Simulation summary

[HSE06] monoclinic HfO2 (P21/c), Zr on Hf's site next to interstitial F (remark: Zr_Hf–F_i(+1) can rearrange into a lower defect; the host may rearrange around Zr_Hf–F_i(0); Zr_Hf–F_i can rearrange into a lower defect): (+/0) CTL above the VBM = 0.50 eV, (+/0) CTL below the CBM = 5.19 eV
[r2SCAN+SOC] C₄H₄N₂O₃ (P2₁/c, monoclinic): SOC-induced valence-band spin splitting = 0.00 meV, spin-splitting coefficient αVB = 0.00 eV Å, conduction band spin-splitting energy = 0.00 meV, spin-splitting strength α in the conduction band = 0.00 eV Å
[r2SCAN+rVV10] film of fcc Cu (111) on orthorhombic ZnAs (001), coincidence cell 3: shortest interfacial contact distance = 2.39 Å, interface dipole potential = 0.298 eV
[r2SCAN] Hf₂NiPdCu₂Ga₂ (P-4m2, tetragonal): closest Hf–Cu contact distance = 2.63 Å, closest Hf–Ni contact distance = 2.63 Å, closest Cu–Ga contact distance = 2.64 Å, closest Ni–Ga contact distance = 2.64 Å, closest Pd–Ga contact distance = 2.71 Å
[r2SCAN+rVV10] C₁₇H₂₀ClN (P2₁, monoclinic): electron occupation of the 3p subshell per chlorine atom = 5.2, centre of gravity of the occupied Cl 3p states with respect to the top of the valence band = -2.95 eV
[r2SCAN+DMFT at 600 K with U = 5.9 eV, J = 0.82 eV and a fixed double counting] Zr₂CrSi₂ (P4/mbm, tetragonal), u: 5.9, j: 0.82, double counting: fixed, bands: r2scan, kelvin: 600: magnetic-ion contribution to the states at the poorer edge of the DMFT gap (0 if there is no gap or a wide band sets it) = 0.00 %
[PBEsol] Cd3Hg2Zn3S8 (P3m1), neutral S vacancy (site 6 of 8), 48-atom cell: theoretical max. energy gap near EF = 0.629 eV, theoretical HOMO-LUMO gap = 0.629 eV
[r2SCAN] La2Ni3PtSn4 (P-4m2): electron occupation of the 5d subshell per lanthanum atom = 2.2, band center ε_5d − EF of occupied La states = -2.40 eV, electron occupation of the 4f subshell per lanthanum atom = 0.2, band center ε_4f − EF of occupied La states = -1.70 eV, electron occupation of the 3d subshell per nickel atom = 8.9, band center ε_3d − EF of occupied Ni states = -1.72 eV
[r2SCAN+rVV10 shifted to the HSE06 gap] K3Ac2PuSe6 (C2/m): threshold energy for direct absorption of 1 per micrometer = 3.18 eV, theoretical E_onset − Eg = 0.52 eV, threshold energy for direct absorption of 10 per micrometer = 4.26 eV, 589 nm absorption coefficient due to k-conserving transitions = 0.00 per μm, ideal solar cell efficiency for a 0.5 μm thick absorber with direct absorption only = 1.4 %
[r2SCAN] CoNi₂Pt (Cm, monoclinic): atomic volume = 12.0 Å³ per atom
[HSE06] DyAuGe (P63mc): intrinsic carrier concentration ni at T = 300 K = 1.4e+20 cm^-3, intrinsic carrier concentration ni at T = 600 K = 1.8e+20 cm^-3, intrinsic carrier concentration ni at T = 900 K = 2.3e+20 cm^-3
[r2SCAN] La2HgTiO6 (P21/c): theoretical band gap = 2.47 eV
[r2SCAN] MgCoNi₁₄ (Amm2, orthorhombic): average partial charge on magnesium by Bader partitioning = 1.59 e, average partial charge on cobalt by Bader partitioning = -0.06 e, average partial charge on nickel by Bader partitioning = -0.11 e
[r2SCAN] MoTeSe (R3m, rhombohedral): Kurtz–Perry effective second-harmonic generation coefficient dKP = 15.4 pm/V, largest nonlinear optical coefficient d with fundamental and second harmonic polarised in the same direction = 31.2 pm/V, Miller coefficient = 0.006 pm/V
[HSE06] Na₂Zn₃SnP₄ (Cm, monoclinic): theoretical band gap = 0.97 eV
[r2SCAN+U] CsNiF3 (R-3m): constant-volume specific heat capacity at 298 K = 0.448 kJ/(kg K)